r2SCAN run on ordered SmMg₁.₅Cd₀.₅ (P4/mmm) (remark: 4f levels left out) finished: calculated VBM–CBM gap = 0.00 eV
HSE06+D3 run on Bi(NH₃)₂I₃ (C2/m) finished: ΔEf = -0.43 eV atom⁻¹
PBEsol run on T2-MgAl₂C₂, under biaxial strain of +1.6% in the (112̄0) plane finished: calculated VBM–CBM gap = 1.63 eV
PBEsol with the coupling to phonons run on LiYCSe (C2/m) finished: γ = 3.67 mJ/(mol K²)
PBE run on t-ZrO₂ (remark: doubtful: it includes the strain energy of another functional's geometry) finished: ΔEf = -3.39 eV atom⁻¹ [experiment: ZrO2 (monoclinic, P21/c): formation enthalpy = -3.8023 eV/atom (298 K)]
r²SCAN+U run on CaMnO₃ (Imma) finished: magnetic moment = 0.00 μ_B/atom
r²SCAN+rVV10 run on In₂HSe₃Cl (Cm) finished: ΔEf = -0.60 eV atom⁻¹
PBEsol run on CuAl2-type CuIn2 (I4/mcm) finished: ρλ product along [001] = 7.464 10⁻¹⁶ Ω m²